First-principles data

Task: estimate the SevenNet-0 (machine-learned potential) result for Ga<sub>2</sub>Al<sub>3</sub>P<sub>3</sub>As<sub>2</sub> (Cm, monoclinic).
Answer: conventional cell volume 436.3 Å³ and number of atoms in the cell 20

Task: estimate the r²SCAN result for Cs<sub>2</sub>PbCl<sub>2</sub>At<sub>2</sub> (I4/mmm, tetragonal).
Answer: conventional cell volume 639.8 Å³ and number of atoms in the cell 14

Task: estimate the GGA-PBEsol result for MgTiRhTl (F-43m, cubic).
Answer: conventional cell volume (Z = 4) 267.1 Å³

Q: What does PET-MAD-S 1.6 (machine-learned potential) give for RbCdIrH6 (F-43m)?
A: The conventional cell volume (36 atoms) is 427.7 Å³ and the volume per atom is 11.88 Å³.

Task: estimate the r2SCAN+rVV10 result for MgCr<sub>2</sub>ZrTe<sub>5</sub> (P-6m2, hexagonal).
Answer: conventional cell volume 249.1 Å³ and number of atoms in the cell 9

Task: estimate the r²SCAN result for KZnLaH<sub>6</sub> (P3m1, trigonal).
Answer: conventional cell volume (Z = 1) 100.9 Å³

Q: What does PET-OMAD-S (machine-learned potential) give for MgHgPb<sub>2</sub>P<sub>4</sub> (I-4, tetragonal)?
A: The conventional cell volume is 420.5 Å³, the number of formula units Z is 2 and the volume per atom is 26.28 Å³.

Q: What does DFT-LDA give for LiCl (I4/mmm, tetragonal)?
A: The conventional cell volume is 149.1 Å³, the number of formula units Z is 4 and the volume per atom is 18.64 Å³.

Q: What does r²SCAN give for Rb<sub>2</sub>KTl<sub>3</sub>F<sub>6</sub> (C2/m, monoclinic)?
A: The conventional cell volume (Z = 2) is 514.3 Å³.

Q: What does r²SCAN give for MgMoBe<sub>4</sub> (F-43m, cubic)?
A: The conventional cell volume is 259.4 Å³ and the number of atoms in the cell is 24.

Q: What does GGA-PBE give for Ni<sub>6</sub>Au<sub>6</sub>Ga<sub>3</sub>Al (P-6m2, hexagonal)?
A: The conventional cell volume (16 atoms) is 232.0 Å³.

Task: estimate the PET-OMat-S (machine-learned potential) result for CsCl-type MgAu.
Answer: conventional cell volume 36.09 Å³, number of atoms in the cell 2 and volume per atom 18.04 Å³

Q: What does r²SCAN give for TiNbV<sub>4</sub> (F-43m, cubic)?
A: The conventional cell volume is 357.0 Å³, the number of formula units Z is 4 and the volume per atom is 14.87 Å³.

Q: What does GFN1-xTB (tight binding) give for diamond-cubic Ge?
A: The conventional cell volume (8 atoms) is 195.1 Å³.

Task: estimate the DFT-LDA result for Bi<sub>3</sub>SbSe<sub>6</sub> (R3m, rhombohedral).
Answer: conventional cell volume (hexagonal axes) 804.7 Å³ and number of formula units Z 3

Task: estimate the r2SCAN+D4 result for Au<sub>4</sub>SeS (P-43m, cubic).
Answer: conventional cell volume (6 atoms) 156.3 Å³